Task: estimate the PBEsol result for HfTiV4Mn6 (I4/mmm).
Answer: ΔE_f -0.3 eV atom⁻¹

Task: estimate the r2SCAN+rVV10 result for Ca8AuAs5 (I-4).
Answer: ΔE_f -1.3 eV atom⁻¹

Q: What does SCAN give for Na2H4InO4Br (P4/nmm) (remark: doubtful: it includes the strain energy of another functional's geometry)?
A: The ΔE_f is -1.5 eV atom⁻¹.

Q: What does B3LYP give for YNiGe3 (yttrium nickel germanide) (Cmmm)?
A: The ΔE_f is -0.5 eV atom⁻¹.

Q: What does r2SCAN give for a random substitutional alloy of Nb3Te0.5Pt0.5 (Pm-3n)?
A: The ΔE_f is -0.3 eV atom⁻¹.

Q: What does r2SCAN give for a random substitutional alloy of Al0.75Ti0.25B2 (P6/mmm)?
A: The ΔE_f is -0.3 eV atom⁻¹.

Q: What does r2SCAN give for SrTiIrGa intermetallic (F-43m)?
A: The ΔE_f is -0.2 eV atom⁻¹.

Task: estimate the r2SCAN result for NbMo2 (P-3m1).
Answer: ΔE_f -0.1 eV atom⁻¹

Task: estimate the r2SCAN result for FeCuGa intermetallic (P63/mmc).
Answer: ΔE_f 0.0 eV atom⁻¹

Task: estimate the r2SCAN result for LaMgZn17 (R3m).
Answer: ΔE_f -0.2 eV atom⁻¹

Task: estimate the r2SCAN result for fcc lead.
Answer: ΔE_f 0.0 eV atom⁻¹

Task: estimate the revPBE+D3 result for B1 yttrium antimonide.
Answer: ΔE_f -1.2 eV atom⁻¹
Experiment gives it a formation enthalpy of -53 kcal/mol (NaCl type).